Simulation summary

[r2SCAN] KLa2NbO6 [C2/m]: volumetric mass density = 5.32 g/cm3, ΔE vs. competing phases = -32 meV atom⁻¹, crystal binding energy relative to isolated atoms = 6.50 eV atom⁻¹
[DD-RSH-CAM] Sr3InRhO6 [R-3c], Ce on Sr's site (remark: further charges may be stable): double donor level (2+/1+) above E_v = 1.21 eV, double donor level (2+/1+) below E_c = 3.39 eV, donor level (1+/0) above E_v = 3.64 eV, donor level (1+/0) below E_c = 0.96 eV
[r2SCAN shifted to the HSE06 gap] Cs3BiF7 [Cm]: n(0) = 1.55, high-frequency dielectric constant ε_∞ = 2.41, 589 nm refractive index = 1.58, long-wavelength birefringence = 0.018
[r2SCAN] Ca2Cu2US5 [C2/m]: effective mass of electrons = 3.70 m_0
[r2SCAN+rVV10 and r2SCAN] Ag2 Ba1 S2 Se2 Si1 [No. 5]: C44 = 20.9 GPa, C55 = 16.1 GPa, C66 = 13.4 GPa, C15 = -12.7 GPa, C25 = -4.3 GPa, C35 = -10.4 GPa
[r2SCAN+rVV10] Al1 In26 P27 [No. 216]: atomic volume = 25 Å³ per atom
[r2SCAN] Ti5MoN6 [C2/m] (remark: metallic, and in good metals electrons carry most of the heat): K/G = 1.71, compressional wave velocity = 9.49 km s⁻¹, shear wave velocity = 5.44 km s⁻¹, v_m = 6.04 km s⁻¹, θ_Debye = 848 K, κ_min = 2.5 W/mK
[HSE06] Cr2 F11 Rb1 Sr2 [No. 139]: calculated VBM–CBM gap = 6.0 eV
[r2SCAN+rVV10] SrPt4Bi12 [Im-3]: bulk elastic modulus = 76 GPa
[r2SCAN+U] Ag2 Cu1 F8 Y1 [No. 2]: per-atom electron population of the occupied F(2p) states = 5.6, centroid of the occupied F 2p PDOS (E_F = 0) = -3.92 eV
[r2SCAN] Al1 La1 Pd4 [No. 123]: bulk elastic modulus = 128 GPa
[r2SCAN] Ca1 Ge6 Rh4 [No. 121]: Drude plasma frequency = 2.90 eV, RMS Fermi velocity = 5.99 ×10⁵ m/s, ρλ = 36.8 ×10⁻¹⁶ Ω m², minimum plasma frequency = 1.41 eV, plasma frequency along the direction where it is highest = 3.41 eV, ρ × λ (best axis) = 27.2 ×10⁻¹⁶ Ω m²